Simulation summary

crystal, space group, method, result
orthorhombic Zr₃AlN, Cmcm, PET-OMAD-S (machine-learned potential), volume of the unit cell (Z = 4) 341.4 Å³; volume per atom 17.07 Å³
Sn2Ge5Si, P3m1, DFT (PBEsol), volume of the unit cell (8 atoms) 202.6 Å³
chalcopyrite CuTlSe₂, -, PET-OMat-S (machine-learned potential), volume of the unit cell 425.0 Å³; number of formula units Z 4
rhombohedral CdB₂SiO₆, R3̄, DFT (PBEsol), "volume of the unit cell (hexagonal axes, 30 atoms) 273.6 Å³"
Ra4Fe2S4I5, I4/m, r2SCAN+rVV10, volume of the unit cell 1031 Å³; number of formula units Z 2; volume per atom 34.36 Å³
φ-AgIn2, I4/mcm, HISS+SOC, volume of the unit cell (Z = 4) 268.5 Å³
orthorhombic K₂CuCl₃, Pnma, r2SCAN+rVV10, volume of the unit cell 598.6 Å³; number of atoms in the cell 24
rhombohedral WSeTe, R3m, PBE+D3(BJ), "volume of the unit cell (hexagonal axes, Z = 3) 198.6 Å³"